Computed values

Compound & Space group & System & Method & Remark & E_form (EF at midgap) [eV] \\
\hline
Mg5Se4S & Immm, orthorhombic & Mg(i) defect, at the chemical potential limit most favorable to the defect & r2SCAN with HSE06 band edges & further charges may be stable & 1.41 \\
wurtzite ZnO & P63mc & Au on Zn's site, in the growth that favours it most & r2SCAN with HSE06 band edges & - & 2.90 \\
AgCuHgSiS4 & I-4, tetragonal & La(Hg) defect, at the chemical potential limit most favorable to the defect & r2SCAN with HSE06 band edges & - & 1.07 \\
KTbS2 & R-3m, rhombohedral & Ba(K) defect, at the chemical potential limit most favorable to the defect & r2SCAN+rVV10 with HSE06 band edges & - & -1.00 \\
C7H6Cl2N4 & P2_1/c, monoclinic & V(H) defect, Wyckoff 4e, x = 0.23, y = 0.15, z = 0.2, equilibrated with the competing phases the compound would decompose into & r2SCAN+rVV10 with HSE06 band edges & further charges may be stable & 0.65 \\
SrCaF4 & R-3m, rhombohedral & Y(Ca) defect, at the chemical potential limit most favorable to the defect & r2SCAN with HSE06 band edges & further charges may be stable & -2.81 \\
Y3O4Br & Cmcm & Br on O's site, site 4c at 0 0.57 0.25, in the growth that favours it most & r2SCAN with HSE06 band edges & further charges may be stable & -0.05 \\
Mg2GeSiN4 & Pmn21 & Ge on Si's site, in the growth that favours it most & r2SCAN with HSE06 band edges & - & 0.06 \\
YSbSe3 & P2_1/m, monoclinic & N(Se) defect, at (0.1, 0.25, 0.66), Wyckoff 2e, for the growth condition that minimizes the defect's E_f & r2SCAN+rVV10 with HSE06 band edges & - & 2.01 \\
Ge7Si9 & Pm, monoclinic & B(Ge) defect, Wyckoff site 1b, x = 0.38, y = 0.5, z = 1.0, growth conditions minimizing the defect formation energy & r2SCAN with HSE06 band edges & - & 0.63 \\
Ba4La3F17 & P1, triclinic & H(i) defect, at the chemical potential limit most favorable to the defect & r2SCAN with HSE06 band edges & further charges may be stable & 1.49 \\
Hf2N2Se & P6_3/mmc, hexagonal & Cr(Hf) defect, at the chemical potential limit most favorable to the defect & r2SCAN with HSE06 band edges & - & 2.18 \\
alpha-MgSO4 & - & Li(i) defect, at the chemical potential limit most favorable to the defect & r2SCAN with HSE06 band edges & further charges may be stable & 1.02 \\
CdZn3Se4 & P-4m2 & Nd on Cd's site, in the growth that favours it most & r2SCAN+rVV10 with HSE06 band edges & - & 1.24 \\
Ge3SeS2 & P21/m & S vacancy, site 2e at 0.73 0.25 0.95, in the growth that favours it most & r2SCAN+rVV10 with HSE06 band edges & further charges may be stable & 1.56 \\
Al2SbAs & P-4m2, tetragonal & As(Sb) defect, at the chemical potential limit most favorable to the defect & r2SCAN+rVV10 with HSE06 band edges & Its formation energy is below zero at every Fermi level, so either the crystal takes up this defect in bulk, or a competing phase that would limit it isn't listed & -0.12 \\
ZnBr2 & I41/acd & Mg on Zn's site, in the growth that favours it most & r2SCAN+rVV10 with HSE06 band edges & further charges may be stable & 0.32 \\
kesterite-type Cu2MgSnSe4 & - & Mg(Sn) defect, at the chemical potential limit most favorable to the defect & r2SCAN with HSE06 band edges & further charges may be stable & 1.63 \\
Cu2HgO4 & I4_1/a, tetragonal & V(Cu) defect, in equilibrium with the host's decomposition products & r2SCAN with HSE06 band edges & further charges may be stable & 1.83 \\
C7H10N2 & P2_1/c, monoclinic & V(H) defect, Wyckoff 4e, x = 0.4, y = 0.13, z = 0.51, equilibrated with the competing phases the compound would decompose into & r2SCAN+rVV10 with HSE06 band edges & further charges may be stable & 1.08 \\
defect-spinel Al2S3 & - & S(Al) defect, Wyckoff position 16h (0, 0.02, 0.67), at the chemical potential limit most favourable to the defect & r2SCAN with HSE06 band edges & - & 1.74 \\
wurtz-kesterite Ag2ZnSiS4 & - & V(Ag) defect, 2a site at x = 0, y = 0.15, z = 0, growth conditions giving the lowest defect formation energy & r2SCAN with HSE06 band edges & - & -0.03 \\
beta-AlF3 & - & Cu(i) defect, at the chemical potential limit most favorable to the defect & r2SCAN with HSE06 band edges & - & 2.09 \\
Sr3Sc2O6 & I4/mmm & N on O's site, site 4e at 0 0 0.3, in the growth that favours it most & r2SCAN with HSE06 band edges & further charges may be stable & 1.72 \\